Q: What does r2SCAN give for BaRu6O12 (P4/n)?
A: The mean phonon frequency ⟨ω⟩ for Ba atoms is 77 cm^-1, the mean phonon frequency ⟨ω⟩ for Ru atoms is 240 cm^-1 and the mean phonon frequency ⟨ω⟩ for O atoms is 469 cm^-1.

Task: estimate the r²SCAN+rVV10 result for ZrS3 (P2_1/m, monoclinic).
Answer: mean phonon frequency ⟨ω⟩ for Zr atoms 191 cm^-1 and mean phonon frequency ⟨ω⟩ for S atoms 257 cm^-1

Q: What does r2SCAN give for Suzuki-type Na6CdCl8?
A: The mean phonon frequency ⟨ω⟩ for Na atoms is 154 cm^-1, the mean phonon frequency ⟨ω⟩ for Cd atoms is 100 cm^-1 and the mean phonon frequency ⟨ω⟩ for Cl atoms is 146 cm^-1.

Q: What does r2SCAN give for CaMg2AsP (P3m1, trigonal)?
A: The mean phonon frequency ⟨ω⟩ for Ca atoms is 162 cm^-1, the mean phonon frequency ⟨ω⟩ for Mg atoms is 249 cm^-1, the mean phonon frequency ⟨ω⟩ for As atoms is 153 cm^-1 and the mean phonon frequency ⟨ω⟩ for P atoms is 243 cm^-1.